La3CeCu2O8 in Amm2, at 4 GPa; DFT-PBEsol; net magnetization 0.00 μB per atom